According to r2SCAN, zirconium copper silicide (ZrCuSi) [P4/nmm] has an avg. Im ε$_{inter}$ for λ from 800 to 2500 nm of 18.

At the r2SCAN level, BaZn2(SeO3)2Cl2 [R-3m] shows an electron effective mass for density of states calculations of 5.8 m0, an effective conduction band density of states (300 K) of 3.5e+20 cm^-3, a gap to the next-higher conduction band of 0.33 eV, a hole effective mass of 1.7 m0, a m$_{h}$* (DOS) of 4.4 m0 and a valence-band effective DOS at 300 K of 2.3e+20 cm^-3.